Simulation summary

compound & symmetry & case & functional & average DOS within approximately ±0.2 eV of the Fermi level [states/eV per atom] \\
\hline
LiYbSn & P-6m2 & on the lattice of LiYbPb & r2SCAN & 0.405 \\